First-principles data

Task: estimate the HSE06 + SOC result for Cd2SnSiAs4 (I-4).
Answer: undoped Seebeck coefficient (600 K) -547 μV/K and undoped Seebeck coefficient (900 K) -355 μV/K

Q: What does r2SCAN+rVV10 give for LaAsSe (I4/mmm)?
A: The mean Bader basin volume (La) is 20.6 Å³, the mean Bader basin volume (As) is 25.4 Å³ and the mean Bader basin volume (Se) is 29.4 Å³.